First-principles data

- orthorhombic OsSbS (#61): r2SCAN+rVV10 energy above competing phases 11 meV/atom
- V12Cu3Ga4AlN4 (R3): r2SCAN meta-GGA energy above competing phases -26 meV/atom, states at Fermi level 0.43 per eV per atom